Simulation summary

At the r²SCAN level, MgPtSn2 [P2_1/m] shows an interband ε2 (0.5 eV) of 35, an interband ε2 (0.75 eV) of 44, an interband ε2 (1 eV) of 47, an interband ε2 (1.25 eV) of 43, an interband ε2 (1.5 eV) of 33 and an interband ε2 (2 eV) of 25.
At the derived from HSE06, and from the study of doping limits (r2SCAN+rVV10, against HSE06's band edges) level, MgAl2Te4 [I-4] shows a span between the two doping limits of 1.43 eV.
According to r2SCAN+rVV10, Sr2AlSiP [P21/m] has a field gradient Vzz (Al) of 5.07 ×10²¹ V/m², a field gradient's asymmetry (Al) of 0.24, a quadrupole coupling size (Al) of 18.0 MHz, a highest NQR line (Al) of 5.33 MHz, a field gradient Vzz (Si) of 1.37 ×10²¹ V/m² and a field gradient's asymmetry (Si) of 0.28.
At the r²SCAN level, URuSb [P-62m] shows a states at the Fermi level of 0.65 per eV per atom.
At the r²SCAN level, LiBa3Nb2O5(BO3)2F [Amm2] shows a magnetic moment of 0.00 μB per atom.
According to r2SCAN+rVV10, Cs3PaTe8 [I-42m] has an electron effective mass of 9.30 electron masses.
According to r2SCAN+rVV10, P4/nmm PrSF(001) on R-3m RbHoS2(11-20), fit 2 has a work of separation of 0.576 J/m², a shortest distance across of 2.77 Å and an interface dipole of 1.24 eV.
At the HSE06 level, RbCdBr3 [Pnma] shows a calculated band gap of 4.09 eV.
At the r²SCAN level, rhombohedral PrAlO3 (remark: 4f levels left out) shows an energy above hull of 0.0 meV/atom and a density of 6.67 g/cm³.
According to r²SCAN, Y3RuIr2In2Sn [Amm2] has a width of hyperbolic range of 0.00 eV and a mean interband ε2 from 800 to 2500 nm of 42.
According to PBEsol, ScPdGaAl4 [P4/mmm] has an elastic constant C33 of 191.2 GPa, an elastic constant C44 of 55.05 GPa, a Poisson's ratio (Hill average) of 0.255, a longitudinal speed of sound in a polycrystal of 6.218 km/s, a transverse speed of sound in a polycrystal of 3.566 km/s and an elastic Debye temperature of 460.0 K.
At the r2SCAN+U+rVV10 level, Rb2WBr2Cl4 [I4/mmm] shows a magnetic moment of 0.00 μB per atom.
At the LDA level, Co2NiAl [P4/mmm] shows a density of states within about 0.2 eV of the Fermi level of 1.331 states/eV per atom, a mean Fermi velocity of 1.892 10⁵ m/s, a spin polarisation near the Fermi level of -52.14 % and a largest spin moment on one atom of 1.107 μB.
According to r2SCAN+rVV10, Rb2LiSbS4 [Fddd] has an electrons per atom (filled shells, Rb 4p) of 6.0, a band centre from the valence band top (filled shells, Rb 4p) of -10.28 eV, an electrons per atom (filled shells, Sb 5s) of 1.3, a band centre from the valence band top (filled shells, Sb 5s) of -10.46 eV, an electrons per atom (filled shells, Sb 5p) of 2.6 and an electrons per atom (filled shells, S 3p) of 4.9.
According to PET-OMat-S (machine-learned potential), MgGeO3 [R32] (at the lattice parameters of MgSiO3) has a lowest optical phonon at the zone centre (negative if imaginary) of 241.8 cm⁻¹.
According to HSE06 + SOC, electrons in MgTiN2 [R-3m] has a highest power factor over relaxation time (300 K) of 12 ×10¹⁰ W/(m K² s), a highest power factor over relaxation time (600 K) of 33 ×10¹⁰ W/(m K² s) and a highest power factor over relaxation time (900 K) of 59 ×10¹⁰ W/(m K² s).
According to r²SCAN, Ra3SrSi2O8 [C2/c] has a volume of 16.9 Å³ per atom.
According to r2SCAN+rVV10, Tl2CuAuCl6 [I4/mmm] has an energy above hull of 6 meV/atom, a cohesive energy of 2.94 eV/atom, a density of 5.91 g/cm³ and a formation energy with spin-orbit coupling of -0.849 eV/atom.
At the r²SCAN level, Nb2SiO4 [Fd-3m] shows a calculated band gap of 0.00 eV.
According to BEEF-vdW, RuPt4NiAl4 [Amm2] has a density of states within about 0.2 eV of the Fermi level of 0.511 states/eV per atom, a spin polarisation near the Fermi level of 2.57 % and a largest spin moment on one atom of 0.358 μB.
At the HSE06 level, K2Pb3F8 [C2/m] shows a calculated least direct gap of 4.58 eV, a calculated band gap with spin-orbit coupling of 4.23 eV and a calculated least direct gap with spin-orbit coupling of 4.33 eV.
According to r2SCAN+rVV10, a tetragonal CoPt(101)/hexagonal Ni3N(0001) junction has a work of separation of 4.52 J/m², a shortest distance across of 2.52 Å and a contact potential of -0.14 eV.
According to r²SCAN, Ti5VGa2 [P-4m2] has a mean Bader charge (Ti) of 0.68 e, a mean Bader charge (V) of -0.04 e and a mean Bader charge (Ga) of -1.68 e.
According to r2SCAN+SOC, PdCd2Au [Fmmm] has a volume of 17.7 Å³ per atom.